Task: estimate the DFT-r2SCAN result for Ac2CaH8 (space group Immm).
Answer: me* 0.70 m_e

Q: What does rev-vdW-DF2 give for ordered GeSe0.5S0.5 (space group R3m)?
A: The ΔEf is -0.27 eV atom⁻¹.

Q: What does DFT-r2SCAN give for PdCu2Zn8 (space group Imm2)?
A: The average QTAIM charge of Pd is -0.70 e, the average QTAIM charge of Cu is -0.23 e and the average QTAIM charge of Zn is 0.14 e.

Task: estimate the DFT-r2SCAN result for PdIrCa2P2 (space group Pmc21).
Answer: C44 40.0 GPa, C55 38.1 GPa and C66 26.3 GPa

Q: What does DD-RSH-CAM with spin-orbit coupling give for SnAl2Ga3La3O14 (space group P321)?
A: The calculated band gap is 7.02 eV.

Q: What does PET-MAD-S 1.6+D3(BJ) (machine-learned potential) give for SO2 (space group Pmc21)?
A: The wavenumber of the lowest-lying optical phonon at the Brillouin zone centre (negative if imaginary) is -70.44 1/cm.

Q: What does r²SCAN+rVV10 give for Se2O3F2 (space group P-1)?
A: The E_hull is 20 meV atom⁻¹, the crystal binding energy relative to isolated atoms is 3.39 eV atom⁻¹ and the theoretical density is 4.02 g/cm3.

Task: estimate the r²SCAN+rVV10 result for TmTlS2 (space group R-3m) (remark: 4f levels left out).
Answer: pressure derivative of the band gap -15.9 meV/GPa, calculated bandgap volume deformation potential αV 0.88 eV and bulk modulus under hydrostatic loading 55.3 GPa

Q: What does r²SCAN+rVV10 give for a Ta2Se3(10-1) (P21/m)/BaTiO3(110) (P4mm) stack?
A: The d_min (film–substrate) is 2.13 angstrom and the potential step due to the interface dipole is 0.66 eV.

Task: estimate the DFT-r2SCAN result for Sr2ZrPd3As4 (space group P-4m2).
Answer: free-carrier plasma frequency 3.63 eV, rms Fermi velocity ⟨v_F²⟩^(1/2) 5.81 ×10⁵ m/s, figure of merit ρ0λ 27.7 ×10⁻¹⁶ Ω m², minimum plasma frequency 0.56 eV, largest principal plasma frequency 4.43 eV and ρλ product along the best axis 19.0 ×10⁻¹⁶ Ω m²

Q: What does DFT-PBEsol give for ZrAu2Cl6 (space group P-3m1) (remark: doubtful)?
A: The me* is 0.37 m_e.

Task: estimate the DFT-r2SCAN result for AgMoHf (space group P4/nmm).
Answer: mean interband ε″ (800–2500 nm) 22